Computed values

Q: What does r2SCAN+U+rVV10 give for KMnBr3 in Pnma?
A: The unit cell volume is 560.8 Å³ and the number of atoms in the cell is 20.

Task: estimate the PBEsol result for ZnCu$_{2}$SiSeSTe$_{2}$ in Cm.
Answer: conventional cell volume 358.0 Å³, number of atoms in the cell 16 and volume per atom 22.37 Å³

Q: What does r2SCAN+rVV10 give for RbK3In2I6 in C2/m?
A: The volume of the conventional unit cell is 1043 Å³ and the number of atoms in the cell is 24.

Q: What does r2SCAN+rVV10 give for AgGaSe$_{2}$O$_{8}$ in R$\bar{3}$?
A: The unit-cell volume (hexagonal axes, 36 atoms) is 436.3 Å³ and the volume per atom is 12.12 Å³.

Q: What does GFN1-xTB (tight binding) give for carborundum in C2?
A: The cell volume is 138.0 Å³ and the number of formula units Z is 6.

Task: estimate the SevenNet-l3i5 (machine-learned potential) result for MgHfNiPd in Cmm2.
Answer: volume of the conventional unit cell 410.3 Å³ and number of atoms in the cell 24

Task: estimate the r2SCAN result for SiBO$_{3}$Cl in P$\bar{1}$.
Answer: volume of the unit cell (Z = 2) 209.3 Å³

Q: What does r2SCAN give for B-tantalum(V) oxide in C2/c?
A: The cell volume V (Z = 4) is 335.2 Å³.

Q: What does r2SCAN give for AuRhO2 in R-3m?
A: The cell volume (hexagonal axes, 12 atoms) is 152.4 Å³.

Task: estimate the PET-OMat-S (machine-learned potential) result for GaPd$_{2}$Pt in P4/mmm.
Answer: cell volume V (4 atoms) 60.58 Å³

Task: estimate the MACE-MPA-0 (machine-learned potential) result for Sn$_{5}$Ba in P6/mmm.
Answer: conventional cell volume (Z = 1) 182.0 Å³ and volume per atom 30.34 Å³

Q: What does vdW-DF3-opt2 give for CdI2-type SiS2 in P-3m1?
A: The unit cell volume is 54.21 Å³ and the number of formula units Z is 1.

Task: estimate the r2SCAN result for thorium orthogermanate in I4$_{1}$/amd.
Answer: unit cell volume (Z = 4) 345.4 Å³

Q: What does HSE06 give for AlBe$_{2}$NaSe$_{4}$ in I$\bar{4}$?
A: The unit cell volume (Z = 2) is 338.9 Å³.

Q: What does HSE06 give for GaCuRhCa$_{2}$ in Imm2?
A: The conventional cell volume (10 atoms) is 210.5 Å³ and the volume per atom is 21.05 Å³.

Task: estimate the r2SCAN result for LiBa3RuIrO9 in P63mc.
Answer: cell volume (Z = 2) 413.7 Å³

Task: estimate the r2SCAN+rVV10 result for CdNa$_{2}$Se$_{2}$ in P2$_{1}$2$_{1}$2$_{1}$.
Answer: unit cell volume 515.4 Å³, number of formula units Z 4 and volume per atom 25.77 Å³

Q: What does r2SCAN give for Cu$_{2}$BaO$_{2}$F$_{2}$ in I4$_{1}$?
A: The unit-cell volume (28 atoms) is 397.3 Å³.

Q: What does PET-OMat-S+D3(BJ) (machine-learned potential) give for Mg2Sb3As in C2 (remark: doubtful: it relaxed to a cell whose proportions differ from the given one's by over 8%)?
A: The volume of the unit cell is 328.0 Å³, the number of formula units Z is 2 and the volume per atom is 27.33 Å³.

Q: What does r2SCAN give for B4 magnesia (remark: doubtful)?
A: The conventional cell volume is 46.94 Å³ and the number of formula units Z is 2.

Q: What does r2SCAN+D3(BJ) give for Hg$_{3}$Pt$_{3}$Sc$_{2}$Zr in Amm2?
A: The cell volume is 340.3 Å³, the number of atoms in the cell is 18 and the volume per atom is 18.91 Å³.

Q: What does r2SCAN give for MoW$_{2}$Nb$_{3}$ in P4/mmm?
A: The unit cell volume (Z = 1) is 100.6 Å³.

Q: What does r2SCAN+D3(BJ) give for GaBr in Cmcm (remark: doubtful: it relaxed to a cell whose proportions differ from the given one's by over 8%)?
A: The unit cell volume (8 atoms) is 235.9 Å³.

Q: What does r2SCAN give for NaGeSbTe3 in P3m1?
A: The unit cell volume is 181.5 Å³ and the number of atoms in the cell is 6.